Simulation summary

When Cu$_4$Sb$_4$Se$_3$STe$_4$ (Pm, #6) is calculated with rev-vdW-DF2, the formation energy is -0.11 eV per atom.
We ran r2SCAN on Yb6TeO12 (R-3) and found that its formation energy is -3.07 eV per atom.
When Pd$_5$NiS (P4/mmm, #123) is calculated with r2SCAN, the formation energy is -0.10 eV per atom.
We ran LDA on ZnIrSr$_2$C (P4/mmm, #123) (remark: doubtful: it includes the strain energy of another functional's geometry) and found that its formation energy is -0.13 eV per atom.
We ran r2SCAN on Pd$_6$S (P$\bar{3}$1c, #163) and found that its formation energy is -0.15 eV per atom.
When AlScN$_2$ (Pmc2$_1$, #26) is calculated with PET-MAD-S 1.6 (machine-learned potential) (remark: doubtful: it relaxed to a cell whose proportions differ from the given one's by over 8%), the formation energy is -1.75 eV per atom.
We ran vdW-DF3-opt2 on DyVO4 (I41/amd) and found that its formation energy is -3.24 eV per atom.
When Au$_2$Pd$_2$Zr (C2/m, #12) is calculated with r2SCAN, the formation energy is -0.62 eV per atom.
When HfCoF$_6$ (R$\bar{3}$m, #166) is calculated with r²SCAN+U, the formation energy is -3.42 eV per atom.
When Fe$_2$CoTlCl$_8$ (P$\bar{1}$, #2) is calculated with r²SCAN+U+rVV10, the formation energy is -1.04 eV per atom.
We ran r2SCAN on W$_2$InK$_3$O$_9$ (P$\bar{3}$m1, #164) and found that its formation energy is -2.27 eV per atom.
We ran r2SCAN on Cu$_4$Ca$_4$Sb$_3$As (I4mm, #107) and found that its formation energy is -0.76 eV per atom.
When WSb$_2$O$_6$ (P$\bar{1}$, #2) is calculated with r2SCAN, the formation energy is -1.83 eV per atom.
When Cs2Hg3Zr2S8 (P-1) is calculated with LDA (remark: doubtful: it includes the strain energy of another functional's geometry), the formation energy is -1.02 eV per atom.
We ran MACE-MPA-0 (machine-learned potential) on CuPS3 (C2/m) and found that its formation energy is -0.19 eV per atom.
When Cs$_4$Ag$_2$AsBi (Amm2, #38) is calculated with vdW-DF-cx (remark: doubtful: it includes the strain energy of another functional's geometry), the formation energy is -0.37 eV per atom.
When BiAgTl$_2$Cl$_6$ (Fm$\bar{3}$m, #225) is calculated with r2SCAN, the formation energy is -1.04 eV per atom.
When Be2Zn3STe4 (R3m) is calculated with r²SCAN+SOC (remark: doubtful: it includes the strain energy of another functional's geometry), the formation energy is -0.53 eV per atom.
We ran LDA on Sc3PtAu2 (P4/mmm) and found that its formation energy is -0.99 eV per atom.
When thorium oxytelluride (P4/nmm, #129) is calculated with HSE06, corrected for spin-orbit coupling (remark: it relaxed far from the starting structure), the formation energy is -2.81 eV per atom.
When Ru$_2$ZrHfP$_2$ (P$\bar{4}$m2, #115) is calculated with PET-OMAD-S (machine-learned potential), the formation energy is -0.64 eV per atom.
We ran r2SCAN on cesium zinc phosphate (Pna2$_1$, #33) and found that its formation energy is -2.31 eV per atom.
When SnIrMn (F$\bar{4}$3m, #216) is calculated with PBE, the formation energy is -0.10 eV per atom.
We ran r²SCAN+rVV10 on Ba2SnTe5 (Cm) and found that its formation energy is -1.06 eV per atom.
When In$_3$TlH$_4$S$_4$ (P1, #1) is calculated with MACE-MPA-0+D3(BJ) (machine-learned potential) (remark: doubtful: it relaxed to a cell whose proportions differ from the given one's by over 8%), the formation energy is -0.37 eV per atom.
When TaGa$_{11}$La$_6$O$_{28}$ (C2, #5) is calculated with r2SCAN, the formation energy is -2.75 eV per atom.
We ran r2SCAN on Sc4SnGe2 (I-42d) and found that its formation energy is -0.84 eV per atom.
We ran HSE06 on γ-MgH2 (Pbcn) and found that its formation energy is -0.22 eV per atom. In experiments on MgH2 (P42/mnm), the formation enthalpy is -74 kJ/mol (298 K).
When GeSi$_2$O$_6$ (C2, #5) is calculated with HSE06, the formation energy is -2.50 eV per atom.
When Laves phase Bi$_2$Cs (Fd$\bar{3}$m, #227) is calculated with MS2, the formation energy is -0.36 eV per atom.
We ran r2SCAN on Ni$_2$ZrGe$_2$ (I4/mmm, #139) and found that its formation energy is -0.58 eV per atom.
We ran PBEsol on Ti6InPb (Pm-3) and found that its formation energy is -0.15 eV per atom.